DFT results

Pb2SSe (space group P-4m2)
functional: PBEsol
conventional cell volume: 147.8 Å³
number of atoms in the cell: 4

rhombohedral KScTe2 (space group #166)
functional: r2SCAN
volume of the conventional unit cell (hexagonal axes, 12 atoms): 391.1 Å³
volume per atom: 32.59 Å³

monoclinic BiIn3S4 (space group #9)
functional: r2SCAN+rVV10
conventional cell volume (32 atoms): 813.1 Å³
volume per atom: 25.41 Å³

cubic Fe (space group #225)
functional: MEAM (force field)
unit-cell volume: 47.09 Å³
number of atoms in the cell: 4

monoclinic AuF3Lu2O2 (space group #12)
functional: HSE06
unit cell volume (16 atoms): 235.0 Å³

tetragonal CuGeSiZr (space group #129)
functional: LDA
unit-cell volume: 123.1 Å³
number of atoms in the cell: 8
volume per atom: 15.39 Å³

orthorhombic Li2PdSr (space group #63)
functional: PBEsol
unit cell volume: 364.0 Å³
number of formula units Z: 4

half-Heusler AlLiSi
functional: HSE06
cell volume V: 206.0 Å³
number of formula units Z: 4
volume per atom: 17.17 Å³

tetragonal Ge5TaTi4 (space group #123)
functional: PET-OMat-S (machine-learned potential)
volume of the unit cell (Z = 1): 161.6 Å³

Ca3Y2Ti3O12 (space group Ia-3d)
functional: r2SCAN
unit-cell volume (Z = 8): 2174 Å³
volume per atom: 13.59 Å³

tetragonal Ag2AlF5 (space group #123)
functional: PET-MAD-S 1.6 (machine-learned potential)
unit cell volume: 109.9 Å³
number of atoms in the cell: 8

tetragonal B2Co2Gd (space group #139)
functional: PBE
volume of the conventional unit cell: 121.2 Å³
number of formula units Z: 2